First-principles data

Task: estimate the r2SCAN result for Mo2PtNi (Pmmm, no. 47).
Answer: lowest optical phonon at the zone centre (negative if imaginary) 117.6 cm⁻¹, mean linear thermal expansion coefficient at 300 K 8.178 10⁻⁶/K, mean Grüneisen parameter at 300 K 2.358, heat capacity at constant pressure at 300 K 98.32 J/(mol K) and entropy at 298.15 K 133.32 J/(mol K)

Task: estimate the PBEsol result for BaSrGe (F-43m, no. 216).
Answer: lowest optical phonon at the zone centre (negative if imaginary) 96.17 cm⁻¹, mean linear thermal expansion coefficient at 300 K 15.51 10⁻⁶/K, mean Grüneisen parameter at 300 K 1.104, heat capacity at constant pressure at 300 K 74.82 J/(mol K) and entropy at 298.15 K 146.58 J/(mol K)